{"compound": "NbMo7", "space_group": "Im-3m", "method": "r2SCAN", "volume of the conventional unit cell [Å³]": 254.2, "number of formula units Z": 2}
{"compound": "AlBN2", "space_group": "R3m, rhombohedral", "method": "r2SCAN", "volume of the conventional unit cell (hexagonal axes, Z = 3) [Å³]": 98.38}
{"compound": "NaAgCaPbCl6", "space_group": "R3, rhombohedral", "method": "vdW-DF3-opt1", "cell volume V (hexagonal axes) [Å³]": 788.7, "number of atoms in the cell": 30}
{"compound": "Mg2GaVN4", "space_group": "Pmn21", "method": "r2SCAN", "unit cell volume (Z = 2) [Å³]": 189.3, "volume per atom [Å³]": 11.83}